- cerium dialuminide [#227]: rev-vdW-DF2 net spin moment 0.31 μB/atom
- BaSrS2O8 [#148], external pressure of 15 GPa: HSE06+BSE EB of the lowest-lying direct exciton 1.056 eV, energy of the lowest optically active exciton 7.774 eV, BSE refractive index at 589 nm 1.777
- Zr3Pd4P4 [#71]: DFT (r2SCAN) ε1 at 633 nm 5.3, imaginary part of the dielectric function at 633 nm 19
- Cs3AsO3S [P21/m]: r2SCAN+rVV10 bulk modulus B 27 GPa